DFT results

melt-quenched amorphous Si–C–H (46 at.% Si, 30 at.% C and 24 at.% H, ρ = 1.806 g/cm³) was studied in r²SCAN+rVV10 (remark: a learned potential made the glass), where its modulus of elasticity equals 79.800 GPa, its bond length (mean) equals 1.973 Å, its formation energy equals 0.164 eV/atom and its hydrostatic stress (compression positive) equals -2.574 GPa.
Within r²SCAN, Zr₄N₃ (I4/mmm) is found to have a plasma frequency of 4.24 eV, a vF,rms of 4.43 ×10⁵ m/s, an electrical resistivity times electron MFP of 14.1 ×10⁻¹⁶ Ω m², a plasma frequency along the direction where it is lowest of 4.16 eV, a maximum plasma frequency of 4.40 eV and a product of bulk resistivity and mean free path (ρ0λ) along the optimal axis of 13.7 ×10⁻¹⁶ Ω m².
ZrTiTe3 (Cmc21) was studied in HSE06, where its computed smallest direct band-gap energy Eg,dir equals 0.37 eV.
CaIn2Bi2 (I4/mmm) was studied in r²SCAN+rVV10, where its small-sphere absorption in water over the 400–700 nm range equals 14 μm²/μm³ and its small-sphere absorption in water over the 700–1350 nm range equals 6.4 μm²/μm³.
Cu3Sb (Fm-3m) was studied in r²SCAN, where its Fermi velocity (RMS average) equals 7.14 10⁵ m/s, its a-axis plasma frequency equals 4.79 eV, its ωp (E ∥ b) equals 4.79 eV and its plasma frequency along the c axis equals 4.79 eV.
ZnBe3Te4 (I-42m) was studied in HSE06+D3, where its volume per atom equals 22.7 Å³ per atom.
Within r²SCAN+U, FeInF6 (P-31c) (at 300 K) is found to have an a-axis lattice thermal conductivity of a single 100 nm grain of 2.7 W/(m K), a lattice thermal conductivity along the b axis within a single 100 nm grain of 2.7 W/(m K) and a c-axis κph within one 100 nm crystallite of 5.1 W/(m K).
Within r²SCAN, K₂LiGdH₆ (Fm3̄m) is found to have an enthalpy of formation of -0.32 eV/atom.
Within r²SCAN with spin–orbit coupling, p-type conduction in B1 BaSe is found to have a peak τ-scaled power factor σS²/τ at 300 K of 21 ×10¹⁰ W/(m K² s), a peak τ-scaled power factor σS²/τ at 600 K of 54 ×10¹⁰ W/(m K² s) and a peak τ-scaled power factor σS²/τ at 900 K of 86 ×10¹⁰ W/(m K² s).
ordered CaAuIn₀.₅Al₁.₅ (Cm) was studied in r²SCAN, where its enthalpy of formation equals -0.62 eV/atom.
Hg2Cd6S7Se (P3m1) was studied in GLLB-SC, where its hole effective mass (harmonic mean over directions) equals 0.401 m_0.
Ca₂LaUS₆ (R3) was studied in r²SCAN+rVV10, where its E_hull equals 104 meV per atom, its cohesive energy equals 5.41 eV/atom, its ρ equals 4.07 g/cm^3 and its formation energy with SOC equals -2.109 eV/atom.
Tl2GeTe3O12 (R-3m) was studied in r²SCAN, where its enthalpy of formation equals -1.17 eV/atom.
Ga₂BiAs (P4̄m2) was studied in r²SCAN+rVV10, where its enthalpy of formation equals -0.15 eV/atom.
Cu2Ag2Au5 (C2/m) was studied in r²SCAN, where its N_3d(EF) of Cu in states/(eV·Cu atom) equals 0.096, its N_4d(EF) of Ag in states/(eV·Ag atom) equals 0.041 and its N_5d(EF) of Au in states/(eV·Au atom) equals 0.076.
the (114) TlYW₂O₈ surface (I4̄) was studied in r²SCAN (remark: perhaps lowered by a distortion), where its surface energy γ equals 0.31 J m-2.
Within r²SCAN, Ba₂PdAl₂ (R3̄m) (remark: elastically unstable) is found to have a ρ of 4.31 g/cm^3.
A Li antisite on the Rb site in Rb2Li2SiO4 (P-1) (lattice site 2i, frac. coords [0.29, 0.73, 0.02]) was studied in r²SCAN with HSE06 band edges, where its (1+/0) CTL above the VBM equals 1.11 eV, its (1+/0) CTL below the CBM equals 4.62 eV and its (0/1-) CTL above the VBM equals 5.64 eV.
ordered CaSnTe₁.₅Se₀.₅ (P2₁/m) was studied in r²SCAN+rVV10, where its volume per atom equals 30.6 Å³ per atom.
Within r²SCAN, Dy₃NiGaS₇ (P6₃) is found to have an average Bader volume per Dy atom of 15.5 Å³, an average Bader volume per Ni atom of 10.3 Å³, an average Bader volume per Ga atom of 11.4 Å³ and an average Bader volume per S atom of 24.9 Å³.
Within r²SCAN, MgHfPtZn (F4̄3m) is found to have a volume per atom of 16.9 Å³ per atom.
Within HSE06, TiRuFeGe (F4̄3m) is found to have a computed direct gap Eg,dir of 1.501 eV and an optical transition energy (median) of 4.044 eV.
ordered Ga₀.₂₅Al₀.₇₅N (Cm) was studied in r²SCAN, where its computed Eg (nonpolar reference) equals 3.44 eV.
Within r²SCAN, K2NaSnF8 (P2/m) is found to have a computed VBM–CBM gap of 2.41 eV.
TiV₄Mn₅ (P4/mmm) was studied in r²SCAN with spin–orbit coupling, where its spin part of the magnetisation equals 0.13 T.
ZnGa₂P₄H₄ (I4̄) was studied in HSE06, where its enthalpy of formation equals -0.27 eV/atom.
CaAgIn₄ (Cmcm) was studied in r²SCAN, where its ⟨q_Bader⟩(Ca) equals 1.38 e, its ⟨q_Bader⟩(Ag) equals -0.72 e and its ⟨q_Bader⟩(In) equals -0.17 e.
Within r²SCAN, CsCl-type ZrRu is found to have a Raman scattering efficiency S of the strongest mode of 0 ×10⁻⁹ per cm per sr and a sum of the scattering efficiencies of all Raman lines of 0 ×10⁻⁹ per cm per sr.
Within HSE06+D3, Ga₁₂PoS₁₁ (P321) is found to have a volume per atom of 21.8 Å³ per atom.
Within r²SCAN, GaAl2P3 (Cc) is found to have a Fröhlich coupling constant α for holes of 0.322, a hole polaron binding energy of 18 meV, a m* (hole polaron) of 0.63 m_0 and an averaged LO-phonon energy ELO of 56 meV.
HfZnBi (I4/mmm) (strained +3% in shear between [110] and [001]) was studied in vdW-DF, where its DOS near EF (about ±0.2 eV) equals 0.455 states/eV per atom.
Within PBEsol, Pb2Mg2S3Se (Pmm2) is found to have a computed direct gap Eg,dir of 0.713 eV.